First-principles data

| crystal | symmetry | system | method | result |
|---|---|---|---|---|
| Ru2Ir3 | C2/c | - | r²SCAN | shortest Ir–Ir bond length 2.66 Å; minimum ruthenium–iridium bond distance d_min 2.67 Å |
| Pt5Ga3 on AlN(10-10) | - | - | r²SCAN | interfacial energy γ 1.88 J m⁻² |
| AgPt5Y6 | Immm | - | r²SCAN | unscreened Drude plasma frequency ħω_p 5.37 eV; lowest bare plasma energy over all polarisations 4.93 eV; lowest plasmon energy 10.84 eV; −Re(ε)/Im(ε) at a wavelength of 633 nm 0.48; total solar absorptance of an opaque surface 39 %; VLT (10 nm film) 48 % |
| U3NaO8 | P-62m | - | r2SCAN+U shifted to the HSE06 gap | refractive index n (λ → ∞) 2.16; ε∞ 4.66; refractive index at 589 nm 2.23; optical birefringence (λ → ∞) 0.034; Δn at 589 nm 0.022; Abbe's number 21 |
| Ga2CaAs2 | P6_3/mmc | germanium substituting for arsenic (GeAs), in the growth that favours it most | r2SCAN with HSE06 band edges | formation energy at the VBM for charge state 0 -0.07 eV; formation energy at the VBM for charge state -1 -0.06 eV |
| In6Ca5 | Immm | - | r²SCAN | reflectivity (450 nm) 56 %; reflectivity (550 nm) 55 %; reflectivity (633 nm) 65 %; reflectivity (650 nm) 67 % |
| RhFe3Hf4 | Pmmm | - | r²SCAN | logarithmic volume derivative of the magnetic moment 2.45; bulk modulus 164 GPa |
| Ba6Te5 | C2/m | - | r2SCAN+rVV10 | avg. Bader charge (Ba) 1.30 e; avg. Bader charge (Te) -1.48 e |